Simulation summary

| Compound | Symmetry | Theory | Remark | Result |
|---|---|---|---|---|
| Ba2Bi2O7 | C2/m | PET-MAD-S 1.6 (machine-learned potential) | - | volume of the conventional unit cell (Z = 2) 475.8 Å³ |
| Ga3O | P6322 | MS0 | - | volume of the unit cell 122.8 Å³; number of atoms in the cell 8 |
| Fe2NiO4 | C2/m | r²SCAN+U | - | conventional cell volume (70 atoms) 727.3 Å³; volume per atom 10.39 Å³ |
| Hf3RuCo2 | P-3m1 | PET-OMat-S (machine-learned potential) | - | volume of the unit cell (Z = 2) 195.4 Å³; volume per atom 16.28 Å³ |
| F6InKLi2 | Fm-3m | r²SCAN | - | unit cell volume (Z = 4) 725.0 Å³ |
| CCr2O | Cmcm | r²SCAN | doubtful: the cells may be in different spin or electronic states, so their differences needn't come from the stated change | volume of the conventional unit cell (16 atoms) 154.0 Å³ |
| Al5As3P2 | I-4m2 | GFN1-xTB (tight binding) | - | cell volume 430.6 Å³; number of formula units Z 2 |
| Zr3IrC | Cmcm | r²SCAN | - | conventional cell volume 348.6 Å³; number of atoms in the cell 20 |
| BiI3Sr3 | Pm-3m | r²SCAN | - | unit-cell volume 304.4 Å³; number of formula units Z 1 |
| Ag2Cd2Pt | Cm | PET-OMAD-S (machine-learned potential) | - | unit cell volume (10 atoms) 171.6 Å³ |
| AgAuZn2 | P4/mmm | PBEsol | - | volume of the conventional unit cell (4 atoms) 60.83 Å³ |
| Ba3MgS3Se2 | P63/mcm | r²SCAN+rVV10 | - | unit cell volume 474.1 Å³; number of formula units Z 2 |
| PdIn | Pm-3m | MS2 | - | volume of the conventional unit cell 34.21 Å³; number of atoms in the cell 2 |
| SSn | P-6m2 | MACE-MPA-0 (machine-learned potential) | - | unit cell volume (Z = 1) 50.11 Å³ |
| ThTeSe4 | Cmc21 | optB86b-vdW | - | unit-cell volume (Z = 4) 762.7 Å³; volume per atom 31.78 Å³ |
| Ir2PY | Pnma | r²SCAN | - | volume of the unit cell (16 atoms) 261.6 Å³ |